First-principles data

Within DFT-r2SCAN, Mg3AuIn [C2/m] is found to have a Fermi-level density of states of 0.31 per eV per atom.
Within DFT-r2SCAN, monoclinic ordered Sc3SiTe0.5Se1.5 [C2/m] is found to have a Fermi-level density of states of 0.33 per eV per atom.
Within DFT-r2SCAN, tetragonal Sr2Au3Zn4Ga intermetallic [P-4m2] is found to have a Fermi-level density of states of 0.45 per eV per atom.
Within DFT-r2SCAN, orthorhombic YNiGa3Al intermetallic [Cmcm] is found to have a Fermi-level density of states of 0.31 per eV per atom.
Y2Ni5Pt5 [Pmmm] was studied in DFT-r2SCAN, where its Fermi-level density of states equals 0.66 per eV per atom.
monoclinic Ca8Pt2Sb (calcium platinum antimonide) [C2/m] was studied in DFT-r2SCAN, where its Fermi-level density of states equals 0.51 per eV per atom.
Within DFT-r2SCAN, tetragonal Ti12IrIn3 intermetallic [P4/mmm] is found to have a Fermi-level density of states of 0.76 per eV per atom.
Within DFT-r2SCAN, trigonal NaLiRhCl6 (sodium lithium rhodium chloride) [P-31c] is found to have a Fermi-level density of states of 0.52 per eV per atom.
Within DFT-r2SCAN, hexagonal Nb2Cr3Si (niobium chromium silicide) [P63/mmc] is found to have a Fermi-level density of states of 0.38 per eV per atom.
Within DFT-r2SCAN, monoclinic Ca3Mg3Zn intermetallic [P21/m] is found to have a Fermi-level density of states of 0.56 per eV per atom.
Within DFT-r2SCAN, cubic SrCaAgIn intermetallic [F-43m] is found to have a Fermi-level density of states of 0.69 per eV per atom.
Within r²SCAN+rVV10, hexagonal Y6PtSb2 (yttrium platinum antimonide) [P-62m] is found to have a Fermi-level density of states of 0.58 per eV per atom.